According to rigid-ion Morse (force field), ZrSnO₄ (space group I4₁/a) has a cell volume V (24 atoms) of 270.6 Å³.